With DFT (r2SCAN), we obtain for Pt$_3$Au$_5$ in #10 a 5d orbital population per Pt atom (occupied states) of 9.1, an occupied Pt 5d band center relative to the Fermi level of -2.64 eV, a 5d orbital population per Au atom (occupied states) of 9.7 and an occupied Au 5d band center relative to the Fermi level of -4.21 eV.
Calculations on K2CdSb(SH)S3 in P-1 with r2SCAN+rVV10 yield a 5p orbital population per Sb atom (occupied states) of 2.6, a 1s orbital population per H atom (occupied states) of 0.5, a barycentre of the filled part of the H 1s band referenced to the valence band edge E$_v$ of -4.62 eV, a 3p orbital population per S atom (occupied states) of 4.9 and a barycentre of the filled part of the S 3p band referenced to the valence band edge E$_v$ of -1.70 eV.
With r2SCAN+rVV10, we obtain for NaIn2PaSe4 in P2/m a 5s orbital population per In atom (occupied states) of 1.8, a barycentre of the filled part of the In 5s band referenced to the valence band edge E$_v$ of -3.43 eV, a 5p orbital population per In atom (occupied states) of 1.0, a 6d orbital population per Pa atom (occupied states) of 2.8, a 5f orbital population per Pa atom (occupied states) of 1.6 and a barycentre of the filled part of the Pa 5f band referenced to the valence band edge E$_v$ of -1.82 eV.
Calculations on Zr$_3$NiPd$_3$As$_4$ in #6 with DFT (r2SCAN) yield a 4s orbital population per As atom (occupied states) of 1.5, an occupied As 4s band center relative to the Fermi level of -12.07 eV, a 4p orbital population per As atom (occupied states) of 3.7 and an occupied As 4p band center relative to the Fermi level of -4.12 eV.
Calculations on Dy2O2Te in I4/mmm with DFT (r2SCAN) yield a 5p orbital population per Te atom (occupied states) of 4.7 and a barycentre of the filled part of the Te 5p band referenced to the valence band edge E$_v$ of -2.04 eV.
With r2SCAN+rVV10, we obtain for La$_4$IrTeSe$_2$ in #10 a 5d orbital population per La atom (occupied states) of 2.1, an occupied La 5d band center relative to the Fermi level of -2.83 eV, a 4f orbital population per La atom (occupied states) of 0.2, an occupied La 4f band center relative to the Fermi level of -2.40 eV, a 5d orbital population per Ir atom (occupied states) of 8.0 and an occupied Ir 5d band center relative to the Fermi level of -2.47 eV.
With r2SCAN+rVV10, we obtain for Tl3BiNp2S6 in C2/m a 6s orbital population per Tl atom (occupied states) of 1.9, a barycentre of the filled part of the Tl 6s band referenced to the valence band edge E$_v$ of -5.28 eV, a 6p orbital population per Tl atom (occupied states) of 0.9, a 6s orbital population per Bi atom (occupied states) of 2.0, a barycentre of the filled part of the Bi 6s band referenced to the valence band edge E$_v$ of -11.02 eV and a 6p orbital population per Bi atom (occupied states) of 2.1.
Calculations on HgZr$_4$(PO$_4$)$_6$ in #148 with DFT (r2SCAN) yield a 2p orbital population per O atom (occupied states) of 5.0 and a barycentre of the filled part of the O 2p band referenced to the valence band edge E$_v$ of -2.72 eV.